Calculated properties

Task: estimate the PBEsol, harmonic result for scandium aluminum bromide (Sc3AlBr3) in Pm-3m (element: Sc).
Answer: 1D u_rms (Sc, 298 K, PBEsol) 0.094 Å